Simulation summary

Y4CuTe3 (Cmmm), temperature: 300, mass of: Cu, mass: 300.0; Boltzmann equation in the hybrid HSE06, with Cu's mass set to 300 (remark: without scattering by electrons; metallic, and in good metals electrons carry most of the heat; the lattice part leaves out scattering by electrons, so may be too high); mean lattice thermal conductivity at 300 K by the Boltzmann equation in HSE06, with one element's mass changed: 6.28 W/(m K); lattice thermal conductivity in its best direction at 300 K by the Boltzmann equation in HSE06, with one element's mass changed: 7.05 W/(m K); lattice thermal conductivity in its worst direction at 300 K by the Boltzmann equation in HSE06, with one element's mass changed: 5.33 W/(m K); ratio of the best direction's lattice thermal conductivity to the worst's at 300 K by the Boltzmann equation in HSE06, with one element's mass changed: 1.32; mean lattice thermal conductivity with one isotope of each element at 300 K by the Boltzmann equation in HSE06, with one element's mass changed: 6.37 W/(m K); lattice thermal conductivity along a at 300 K by the Boltzmann equation in HSE06, with one element's mass changed: 7.05 W/(m K)